DFT results

Q: What does r2SCAN shifted to the HSE06 gap give for Au(BF4)F in No. 85?
A: The refractive index at 589 nm (E ⊥ c) is 1.56 and the index of refraction along c at a wavelength of 589 nm is 3.47.

Task: estimate the DFT (r2SCAN) result for Hf6N in No. 163.
Answer: N NQCC (absolute value) 0.120 MHz and highest N NQR frequency 0.090 MHz